DFT results

We ran DFT-HSE06 on LuBi3O6 (Pc) (wavelength: 193) and found that its n(193 nm, HSE06) is 2.63 and its birefringence at 193 nm from the HSE06 band structure is 0.307.